Compound  Symmetry  Case  Theory  Result
Ca$_{2}$Ag$_{3}$AsO$_{6}$  C2/m, No. 12  -  DFT-HSE06  electronic permittivity 4.36; refractive index 2.09; birefringence 0.018; reflectance below the gap 0.124; electronic polarisability 21.9 Å³ per formula unit
W$_{2}$FeB$_{2}$ (201) surface  P4/mbm, No. 127  terminated by B over W  DFT-r2SCAN  tensile surface stress averaged over directions 4.7 N/m
La$_{3}$RhAu$_{2}$  C2/m, No. 12  -  DFT-r2SCAN  resistivity times mean free path along worst axis 23.8 ×10⁻¹⁶ Ω m²
Fe$_{2}$PdPt$_{8}$  C2/m, No. 12  -  DFT-r2SCAN  calculated band gap 0.00 eV